DFT results

According to PET-MAD-S 1.6 (machine-learned potential), orthorhombic Au4Sc2HgAgSi4 (Imm2, orthorhombic) has a formation energy of -0.34 eV/atom.

At the r2SCAN meta-GGA level, the (001) tetragonal Bi2Pt4Ti3Sb2 surface (I-42m, tetragonal) (outermost layer a half-occupied layer of Pt, subsurface Sb) shows a work function of 4.31 eV.

According to r2SCAN meta-GGA, Sc2HfIr5B2 (P4/mbm) has a field gradient Vzz (Sc) of 0.30 ×10²¹ V/m², a field gradient's asymmetry (Sc) of 0.99, a quadrupole coupling size (Sc) of 1.61 MHz, a highest NQR line (Sc) of 0.308 MHz and a field gradient's asymmetry (Hf) of 0.00.

According to N12, trigonal Pb6SSe4Te (P3m1, trigonal) ((0001) biaxial strain, ε = +2.4%) has a calculated band gap of 0.30 eV.

According to r2SCAN meta-GGA, triclinic La2Te4SO14 (P-1, triclinic) has a volume of 15.7 Å³/atom.

At the DFT (PBEsol) level, rhombohedral ZnCo4Mn3 (R-3m, rhombohedral) shows a density of states within about 0.2 eV of the Fermi level of 0.785 states/eV per atom, a spin polarisation near the Fermi level of 74.81 %, a shear modulus (Hill average) of 99.33 GPa, a Young's modulus (Hill average) of 260.1 GPa, an elastic constant C11 of 405.8 GPa and an elastic constant C12 of 159.9 GPa.

At the r2SCAN meta-GGA level, Zr4ZnSn (P4/mcc) shows a unscreened plasma energy of free electrons of 2.87 eV, a least unscreened plasma energy over polarisations of 2.60 eV, a lowest plasmon of 15.74 eV, a sunlight absorbed by an opaque piece of 43 %, a daylight through a 10 nm film of 26 % and a width of hyperbolic range of 0.00 eV.

At the r²SCAN+rVV10 shifted to the HSE06 gap level, K2CeErSe4 (P2/m) shows a refractive index at long wavelengths of 2.10, an electronic permittivity of 4.40, a refractive index at 589 nm of 2.17, a birefringence at long wavelengths of 0.105, a birefringence at 589 nm of 0.125 and a Abbe number of 21.

According to r²SCAN+U, TlTi2F7 (Cmmm) has a mean spins with what they induce (Ti) of 1 μB.

At the r²SCAN+rVV10 level, rhombohedral NpCe3Tl4S8 (R-3m, rhombohedral) shows a volume of 27.9 Å³/atom.

According to r²SCAN+rVV10, monoclinic CaRbPSe4 (P2_1/m, monoclinic) has a hole mass (along b) of 0.52 m_e, a hole mass (along c) of 4.5 m_e and a hole mass (normal to the bc plane) of 6.5 m_e.

At the r2SCAN meta-GGA level, the (103) tetragonal Mn2ErSi2 surface (I4/mmm, tetragonal) (outermost layer Mn, subsurface Si) (remark: 4f moments left out) shows a moment within spheres of topmost atoms (Mn) of 3.53 μB.

At the HSE06 hybrid DFT level, Ta substituting for Hf in a-Hf–Si–N–O (18.2 at.% Hf, 18.2 at.% Si, 18.2 at.% N and 45.5 at.% O) (arithmetic mean over sites) (remark: this method failed its lab check in oxides; a learned potential made the glass) shows a transition level above valence band (+1/0) of 3.39 eV, a transition level below conduction band (+1/0) of 1.00 eV, a transition level above valence band (0/-1) of 3.64 eV, a transition level below conduction band (0/-1) of 0.74 eV, a transition level above valence band (+1/-1) of 3.52 eV and a transition level below conduction band (+1/-1) of 0.87 eV.

According to r2SCAN meta-GGA, tetragonal Sc8ZnMg3Se16 (P-4m2, tetragonal) has a formation energy of -1.78 eV/atom.

At the r2SCAN meta-GGA level, Sc6Pd5Bi (Immm) shows an elastic constant (C11) of 159 GPa, an elastic constant (C12) of 93.6 GPa, an elastic constant (C13) of 78.3 GPa, an elastic constant (C22) of 137 GPa, an elastic constant (C23) of 82.8 GPa and an elastic constant (C33) of 138 GPa.

At the rev-vdW-DF2 level, trigonal MoTeSe (P-3m1, trigonal) shows a barrier to sliding, at the harder gap if there are two of 4.95 meV/Å².

At the DFT (PBEsol) level, hexagonal FeB (P-6m2, hexagonal) (uniaxially strained by +0.75% along [1-100]) shows a density of states within about 0.2 eV of the Fermi level of 0.439 states/eV per atom, a mean Fermi velocity of 3.651 10⁵ m/s, an energy relative to the unstrained cell of 0.548 meV/atom and a uniaxial stress, positive in tension of 2.922 GPa.

At the r2SCAN meta-GGA level, hexagonal IrRhTi (P6_3/mmc, hexagonal) shows a resistivity times mean free path along worst axis of 18.5 ×10⁻¹⁶ Ω m².

At the PBEsol+DMFT at 600 K with a fixed double counting, paramagnetic level, monoclinic V5Se8 (C2/m, monoclinic) shows a paramagnet's gap by DMFT of 0.0 eV, a largest instantaneous local moment along one axis by DMFT of 2.60 μB and a paramagnet's largest lasting local moment along one axis by DMFT of 2.20 μB.

At the r2SCAN meta-GGA level, tetragonal Pd4Se (P-42_1c, tetragonal) shows a calculated band gap of 0.00 eV. Experiment gives Pd4Se (P-421c) a band gap of 0 eV (a metal, no gap).

According to r2SCAN meta-GGA, Ba3Zn2In2Ge4 (P-3m1) has a colour CIELAB (L*) of 73, a colour CIELAB (a*) of 1, a colour CIELAB (b*) of -1 and a colour CIELAB (C*) of 2.

At the r²SCAN+rVV10 level, the W-terminated ditungsten boride (001)/barium(110) interface shows a work of separation of 1.97 J/m², a work of adhesion (at most twice the metal's surface energy) of 0.80 J/m², a contact angle of 0 degrees and a spacing of 2.91 Å.

At the r2SCAN meta-GGA level, orthorhombic CsSiB3O7 (Pna2_1, orthorhombic) shows a strongest Raman line of 246 cm-1, a strongest Raman line percent of area of 11, a strongest Raman line efficiency of 8.8 ×10⁻⁹ per cm per sr, a total Raman efficiency of 80 ×10⁻⁹ per cm per sr and a mean electronic permittivity of 2.41.

At the r2SCAN meta-GGA level, cubic Be13U (Fm-3c, cubic) shows an absorption of a small sphere in water (400 to 700 nm) of 14 μm²/μm³ and an absorption of a small sphere in water (700 to 1350 nm) of 7.2 μm²/μm³.

At the r²SCAN+SOC level, Hg substituting for Al (site 5 of 5) in monoclinic Al9Ni2 (P2_1/c, monoclinic) (site fraction 1/36) shows a density of states within about 0.4 eV of the Fermi level of 0.305 states/eV per atom.

At the HSE06 hybrid DFT level, hexagonal Si2CGe (P6_3mc, hexagonal) ((0001) biaxial strain, ε = -0.75%) shows a density of states within about 0.2 eV of the Fermi level of 0.128 states/eV per atom.

At the r²SCAN+rVV10 with HSE06 band edges level, hexagonal molybdenum disulfide (0001)/post-perovskite CaPtO3(010) shows a valence offset (film less substrate) of -0.10 eV and a conduction offset (film less substrate) of -1.76 eV.

According to HSE06 hybrid DFT, Li substituting for Mg in thortveitite-type Mg2P2O7 (remark: further charges may be stable) has a transition level above valence band (0/-1) of 0.79 eV and a transition level below conduction band (0/-1) of 6.71 eV.

According to r2SCAN meta-GGA, Nb4BSe5 (C2/m) has a volume of 19.7 Å³/atom.

According to r2SCAN meta-GGA, tetragonal PdCs2F4 (P4/mmm, tetragonal) has a nearest neighbours (Pd–F) of 1.97 Å and a nearest neighbours (Cs–F) of 3.08 Å.

According to HSE06 hybrid DFT, monoclinic Bi2YNa3S6 (C2/m, monoclinic) has a calculated band gap of 2.76 eV.

At the r2SCAN meta-GGA level, monoclinic ZnAg6Mg3 (P2_1/m, monoclinic) shows a shear modulus of 24 GPa and a Young's modulus of 65 GPa.